F6NaTlZn2 [P4/mmm, tetragonal] | HSE06 | theoretical energy band gap 5.23 eV
Zr4NiCu [I422] | r2SCAN | reflectivity at 450 nm 57 % | reflectivity at 550 nm 59 % | reflectivity at 633 nm 66 % | reflectivity at 650 nm 68 %
NiSc3Zn2 [Cmmm, orthorhombic] | r2SCAN (remark: metallic, and in good metals electrons carry most of the heat) | Pugh ratio (K/G) 2.00 | longitudinal sound velocity 5.44 km/s | transverse sound velocity 2.98 km/s | mean acoustic wave velocity 3.33 km/s | Debye temperature θ_D 382 K | κ_ph,min 0.94 W m⁻¹ K⁻¹
BeNaSb [P6_3/mmc, hexagonal], at 300 K | r2SCAN | lattice component of thermal conductivity (κ_l) 6.8 W m⁻¹ K⁻¹ | lattice thermal conductivity κ_pure of isotopically pure material 6.9 W m⁻¹ K⁻¹ | phonon thermal conductivity for a grain size of 100 nm 4.7 W m⁻¹ K⁻¹ | phonon thermal diffusivity 4.3 mm²/s | isochoric heat capacity per unit volume 1.58 MJ/(m³ K) | mode-heat-capacity-weighted average anharmonic linewidth as a percentage of frequency 2.2
AlInO5Sr2 [Cmc2_1, orthorhombic], at 600 K | r2SCAN | 3rd-order/2nd-order force ratio in percent for thermal displacements with classical statistics 25 | percent of heat-carrying phonon scattering due to four-phonon processes 10 | percentage of κ_lat carried by phonon coherences 21
Ba3In4O9 [R32], (10-14) surface | r2SCAN | surface energy σ 1.04 J/m²
Fr2LiEuBr6 [Fm-3m] | r2SCAN+rVV10 | maximum spin moment within an atomic sphere 6.25 μB
Ba2HoO6Sb [Fm-3m, cubic] | r2SCAN (remark: without LO-TO splitting) | maximum zone-center phonon frequency (no LO-TO splitting) 764 cm^-1
MoW5 [Cmmm, orthorhombic] | r2SCAN | shear modulus μ 156 GPa | tensile modulus 401 GPa
C14H18BrF2NO3 [P2_1, monoclinic] | r2SCAN+rVV10 | E(VB) − E(VB−1) 0.00 eV
RhW2Zn [P4/nmm, tetragonal] | r2SCAN | volume per atom 14.8 Å³/atom
ordered In0.5Al0.5Sb [P3m1, trigonal], +3% biaxial strain in the (11-20) plane | PET-MAD-S 1.6 (machine-learned potential) | volume per atom 33.4 Å³/atom